DFT results

TiRuAl2 [F-43m] was studied in DFT-LDA, where its elastic modulus C44 equals 122.7 GPa and its ν_VRH equals 0.356.
A cadmium-for-indium substitution (Cd_In) in InGaAl2Sb4 [I-4] (site fraction 1/5) was studied in BEEF-vdW (remark: doubtful: it includes the strain energy of another functional's geometry), where its energy of substitution equals 0.46 eV.